First-principles data

We ran r²SCAN on AgMgRhF₆ [P-31c, No. 163] and found that its Ag-site V_zz is -2.78 ×10²¹ V/m², its EFG asymmetry parameter η at the Ag site is 0.00, its Mg-site V_zz is 0.61 ×10²¹ V/m², its EFG asymmetry parameter η at the Mg site is 0.00, its modulus of the magnesium nuclear quadrupole coupling e²Qq/h is 2.96 MHz and its Mg NQR frequency ν_NQR (highest line) is 0.888 MHz.